Calculated properties

We ran r2SCAN+rVV10 on KNbOBr4 [C2] and found that its mean Bader basin volume (K) is 20.6 Å³, its mean Bader basin volume (Nb) is 11.3 Å³, its mean Bader basin volume (O) is 15.1 Å³ and its mean Bader basin volume (Br) is 35.7 Å³.